Computed values

Crystal & Space group & Theory & Remark & Result \\
\hline
SiGe & P-6m2, hexagonal & PET-OMat-S (machine-learned potential) & - & cell volume (8 atoms) 176.0 Å³ \\
ZnTi3N2 & P63/mmc & DFT (r2SCAN) & - & conventional cell volume 142.3 Å³; number of atoms in the cell 12 \\
Ba2Mn3As2O2 & I-4m2, tetragonal & MACE-MPA-0 (machine-learned potential) & - & unit cell volume 377.9 Å³; number of formula units Z 2; volume per atom 20.99 Å³ \\
CuAu5Ga2 & Pbam, orthorhombic & DFT (r2SCAN) & - & conventional cell volume (Z = 2) 270.4 Å³; volume per atom 16.90 Å³ \\
Cs3BP2 & C2/c & r²SCAN+rVV10 & - & volume of the conventional unit cell (24 atoms) 864.5 Å³; volume per atom 36.02 Å³ \\
IrSb3 & Im-3 & optB86b-vdW & - & volume of the conventional unit cell 816.6 Å³; number of atoms in the cell 32 \\
WNbS4 & P-6m2, hexagonal & rVV10 & - & unit cell volume (Z = 1) 115.8 Å³ \\
cubic Laves phase LaIr2 & - & r²SCAN+D4 & - & conventional cell volume 452.6 Å³; number of atoms in the cell 24; volume per atom 18.86 Å³ \\
SmMn2Ga2 & I4/mmm & DFT-PBEsol & not the ground state & volume of the unit cell (10 atoms) 175.6 Å³; volume per atom 17.56 Å³ \\
ScPtBi & F-43m, cubic & DFT (r2SCAN) & - & volume of the unit cell 273.9 Å³; number of formula units Z 4 \\
In2O3 & R-3 & RPBE+D3 & - & cell volume V (hexagonal axes, Z = 6) 422.1 Å³ \\
HfSn2SSe5 & Cm, monoclinic & r²SCAN+D3(BJ) & - & cell volume (18 atoms) 462.3 Å³ \\
Sc3Pd2Zn3Si & P-62m, hexagonal & hybrid DFT (HSE06) & - & unit-cell volume (Z = 1) 155.0 Å³; volume per atom 17.23 Å³ \\
TaMoCN & Pmn21 & DFT-PBEsol & - & conventional cell volume (Z = 2) 82.07 Å³ \\
ThPa2C2O3 & R3m, rhombohedral & DFT (r2SCAN) & - & conventional cell volume (hexagonal axes, 24 atoms) 358.6 Å³ \\
YbNiH3 & Pm-3m, cubic & DFT (r2SCAN) & - & unit cell volume 42.30 Å³; number of atoms in the cell 5 \\